First-principles data

SnZn$_3$CdO$_6$ (space group R3m, #160) was studied in SevenNet-0+D3(BJ) (machine-learned potential), where its unit cell volume (hexagonal axes, 33 atoms) equals 425.7 Å³.
Within r2SCAN, Nb$_4$Ta$_5$ (space group Fmmm, #69) is found to have a cell volume V of 648.7 Å³, a number of formula units Z of 4 and a volume per atom of 18.02 Å³.
Within r2SCAN+rVV10, In4SbTe3 (space group Pm-3m) is found to have a unit cell volume of 232.1 Å³, a number of formula units Z of 1 and a volume per atom of 29.01 Å³.
hexagonal WC (space group P-6m2) was studied in OFR2, where its unit-cell volume equals 20.80 Å³, its number of atoms in the cell equals 2 and its volume per atom equals 10.40 Å³.
AlI$_3$O$_9$ (space group P6$_3$, #173) was studied in SevenNet-0+D3(BJ) (machine-learned potential), where its cell volume V (26 atoms) equals 364.6 Å³.
mercury sulfide (space group P3m1, #156) was studied in r2SCAN, where its conventional cell volume equals 729.5 Å³ and its number of formula units Z equals 14.
Al$_3$Ni$_4$Ta (space group P4/mmm, #123) was studied in PET-OMat-S (machine-learned potential), where its unit cell volume (Z = 1) equals 100.6 Å³.
Within r2SCAN, CaScPt (space group P4/nmm) is found to have a cell volume of 147.7 Å³, a number of formula units Z of 2 and a volume per atom of 24.61 Å³.
SrK$_3$ (space group Pm$\bar{3}$m, #221) was studied in r2SCAN, where its cell volume equals 281.6 Å³ and its number of atoms in the cell equals 4.
BiTe$_2$I$_4$ (space group P$\bar{1}$, #2) was studied in r2SCAN+D3(BJ), where its unit-cell volume (14 atoms) equals 602.9 Å³.
Within r2SCAN+rVV10, In$_2$CaTeSe$_6$ (space group C2/m, #12) is found to have a unit cell volume of 555.4 Å³, a number of atoms in the cell of 20 and a volume per atom of 27.77 Å³.
Within MACE-MPA-0 (machine-learned potential), Cu$_2$AlYO$_2$Se$_2$ (space group P4mm, #99) is found to have a unit-cell volume (Z = 1) of 131.0 Å³.
Ni$_4$HgCa (space group F$\bar{4}$3m, #216) was studied in LAK (remark: doubtful: the cells may be in different spin or electronic states, so their differences needn't come from the stated change), where its cell volume equals 367.0 Å³, its number of atoms in the cell equals 24 and its volume per atom equals 15.29 Å³.
Within r2SCAN, FeTaSi (space group Pnma, #62) is found to have a unit cell volume (Z = 4) of 163.3 Å³.
Within r2SCAN, Hf$_4$MgS$_5$ (space group P6$_3$/mmc, #194) is found to have a volume of the conventional unit cell (Z = 2) of 342.4 Å³ and a volume per atom of 17.12 Å³.
Ni$_3$FeCo$_2$ (space group P4/mmm, #123) was studied in MEAM (force field), where its unit-cell volume (Z = 1) equals 67.15 Å³.
Ta$_8$BP$_3$ (space group P422, #89) was studied in GAM, where its volume of the unit cell (12 atoms) equals 171.3 Å³.
MgAl2Ge2 (space group P-3m1) was studied in r2SCAN, where its volume of the conventional unit cell (5 atoms) equals 98.30 Å³ and its volume per atom equals 19.66 Å³.
ordered NiS$_{0.5}$Se$_{0.5}$ (space group P$\bar{6}$m2, #187) was studied in PBEsol, where its unit cell volume equals 55.05 Å³ and its number of atoms in the cell equals 4.
Within r2SCAN, Sr$_4$PBr$_5$ (space group C2/m, #12) is found to have a conventional cell volume of 718.4 Å³ and a number of atoms in the cell of 20.
Cu2ZnAsS4 (space group I-42m) was studied in PBEsol, where its volume of the unit cell (16 atoms) equals 301.8 Å³.
LaAg2Cd2 (space group I4/mmm) was studied in PBEsol, where its unit cell volume (10 atoms) equals 232.4 Å³.
MoCa$_3$O$_5$ (space group P2$_1$/c, #14) was studied in r2SCAN, where its volume of the unit cell (Z = 4) equals 482.0 Å³ and its volume per atom equals 13.39 Å³.
Within r2SCAN, In2SnSTe2 (space group P3m1) is found to have a volume of the conventional unit cell of 173.0 Å³ and a number of atoms in the cell of 6.
Ni$_2$CaSiAs (space group I4mm, #107) was studied in LDA, where its cell volume (Z = 2) equals 149.2 Å³.
Mo$_2$Nb$_3$ (space group Fmmm, #69) was studied in r2SCAN+rVV10+SOC, where its unit-cell volume equals 336.2 Å³, its number of atoms in the cell equals 20 and its volume per atom equals 16.81 Å³.
Within r2SCAN, Ti$_2$Zr$_2$SiGe (space group Imma, #74) is found to have a unit cell volume (24 atoms) of 429.0 Å³.
GaAl$_2$PdSr$_2$ (space group P$\bar{6}$m2, #187) was studied in PET-OMat-S (machine-learned potential), where its conventional cell volume equals 158.1 Å³ and its number of atoms in the cell equals 6.
Within r2SCAN, PdK$_2$Te$_2$ (space group Cmc2$_1$, #36) is found to have a conventional cell volume (Z = 4) of 675.0 Å³.
Al$_4$Nb$_3$Ti (space group Pm, #6) was studied in r2SCAN, where its cell volume V (8 atoms) equals 132.6 Å³.
Fe$_9$PdCo$_2$ (space group P4/mmm, #123) was studied in PBEsol, where its volume of the conventional unit cell (12 atoms) equals 137.8 Å³.
zinc-blende SiGe (space group F-43m) was studied in GFN1-xTB (tight binding), where its unit cell volume equals 185.1 Å³, its number of formula units Z equals 4 and its volume per atom equals 23.13 Å³.